Computed values

formula, space group, functional, electron effective mass m_n* (density of states) [m₀], N_c at 300 K [cm⁻³], splitting between the lowest and second-lowest conduction bands [eV], hole mass [m₀], valence band DOS mass [m₀], N_v at 300 K [cm⁻³]
In4GeSe4, Pa-3, r²SCAN+rVV10, 0.12, 1.1e+18, 0.89, 1.2, 2.5, 1e+20